First-principles data

Calculations on Ge1 Ni1 Pd1 (space group P4/nmm, #129) with DFT (r2SCAN) yield a resistivity times mean free path, ρλ (along c) of 31.72 10⁻¹⁶ Ω m².

With DFT (r2SCAN), we obtain for Ag1 Ge1 In2 Sr1 (space group I4mm, #107) a resistivity times mean free path, ρλ (along c) of 93.02 10⁻¹⁶ Ω m².

Calculations on SrMgZnSi2 (space group I-4m2) with DFT (r2SCAN) yield a resistivity times mean free path, ρλ (along c) of 41.80 10⁻¹⁶ Ω m².

Calculations on ScHf2Rh3 (space group P4/mmm) with DFT (PBEsol) yield a resistivity times mean free path, ρλ (along c) of 7.804 10⁻¹⁶ Ω m².